First-principles data

formula & symmetry & theory & result \\
\hline
Hf₃Ge₂B₄ & P-3m1 & PBE & unit cell volume 117.1 Å³; number of atoms in the cell 9; volume per atom 13.01 Å³ \\
wurtzite CdTe & P6₃mc & PET-OMAD-S (machine-learned potential) & unit cell volume 137.1 Å³; number of atoms in the cell 4; volume per atom 34.27 Å³ \\
Sc11Rh4In9 & Cmmm & r2SCAN & unit cell volume (Z = 2) 991.2 Å³ \\
Re₂MoTe₆ & C2/m & vdW-DF2 & unit cell volume 536.4 Å³; number of atoms in the cell 18; volume per atom 29.80 Å³ \\
KRbMg2Bi2 & P4mm & PET-MAD-S 1.6 (machine-learned potential) & unit cell volume 207.9 Å³; number of atoms in the cell 6 \\
LiHg₂AlSe₄ & I-4 & HSE06 & unit cell volume 415.2 Å³; number of atoms in the cell 16; volume per atom 25.95 Å³ \\
Hf2PtSi3 & Fmmm & PBEsol & unit cell volume (Z = 8) 786.5 Å³; volume per atom 16.38 Å³ \\
Mg₂Pd₃Si & R-3m & PET-MAD-S 1.6 (machine-learned potential) & unit cell volume (hexagonal axes, Z = 3) 289.9 Å³; volume per atom 16.11 Å³ \\
ErS2 & I4/mcm & r2SCAN & unit cell volume 240.4 Å³; number of formula units Z 4 \\
NaPt₃C & P6/mmm & SevenNet-0 (machine-learned potential) & unit cell volume (10 atoms) 150.2 Å³ \\
Sr2Cd2SiGe & P4mm & PBEsol & unit cell volume 150.7 Å³; number of formula units Z 1 \\
TiAgAl₃ & P3m1 & r2SCAN & unit cell volume (5 atoms) 90.20 Å³ \\